Mg₂InSbN₄ (space group Pmn2₁), hydrogen in an interstitial position by DFT-HSE06 -> (+/0) CTL above the VBM 2.21 eV, (+/0) CTL below the CBM 0.03 eV
wolframite-type ScNbO4 (space group P2/c), interstitial Nb by DD-RSH-CAM (remark: further charges may be stable) -> (+/0) CTL above the VBM 4.66 eV, (+/0) CTL below the CBM 1.65 eV, (0/−) CTL above the VBM 4.91 eV, (0/−) CTL below the CBM 1.40 eV
SrTeO₄ (space group Pbcn), oxygen monovacancy, 8d site (0.21, 0.33, 0.13) by DD-RSH-CAM (remark: further charges may be stable) -> (2+/+) CTL above the VBM 3.05 eV, (2+/+) CTL below the CBM 3.48 eV, (+/0) CTL above the VBM 3.25 eV, (+/0) CTL below the CBM 3.28 eV
RbYS₂ (space group R-3m), nitrogen incorporated on the sulfur sublattice by r²SCAN+rVV10 with HSE06 band edges -> (0/−) CTL above the VBM 0.93 eV, (0/−) CTL below the CBM 2.33 eV
Sr₂AlGeP (space group P2₁/m), carbon incorporated on the phosphorus sublattice by DFT-HSE06 -> (0/−) CTL above the VBM 0.27 eV, (0/−) CTL below the CBM 0.41 eV
AgC₃N₂H₆S (space group P-1), oxygen incorporated on the nitrogen sublattice, 2i Wyckoff site with reduced coordinates (0.4, 0.26, 0.93) by r²SCAN+rVV10 with HSE06 band edges (remark: further charges may be stable) -> (+/−) CTL above the VBM 2.24 eV, (+/−) CTL below the CBM 2.17 eV
In₂AlAs₃ (space group I-4m2), oxygen incorporated on the arsenic sublattice, Wyck. 4f, x/a = 0, y/b = 0.5, z/c = 0.57 by r²SCAN+rVV10 with HSE06 band edges -> (+/−) CTL above the VBM 0.64 eV, (+/−) CTL below the CBM 0.48 eV
cinnabar-type HgTe, tellurium-on-mercury antisite defect by r²SCAN+rVV10 with HSE06 band edges (remark: further charges may be stable) -> (0/2−) CTL above the VBM 0.61 eV, (0/2−) CTL below the CBM 0.34 eV
Ag4SiO4 (space group P42/n), P on Si's site by DFT-HSE06 (remark: further charges may be stable) -> (+/0) CTL above the VBM 1.71 eV, (+/0) CTL below the CBM 0.14 eV
cubic Y₂O₃ (space group Ia-3), yttrium–oxygen divacancy by PBE0 (remark: the host may rearrange around v_O–v_Y(+2)) -> (2+/−) CTL above the VBM 1.75 eV
wurtz-stannite AgCd₂GaS₄, strontium incorporated on the silver sublattice by DFT-HSE06 (remark: further charges may be stable) -> (+/0) CTL above the VBM 2.19 eV, (+/0) CTL below the CBM 0.03 eV
ZnTe (space group F-43m), Al on Zn's site next to a vacancy of Zn by DFT-HSE06 -> (0/−) CTL above the VBM 0.22 eV, (0/−) CTL below the CBM 2.02 eV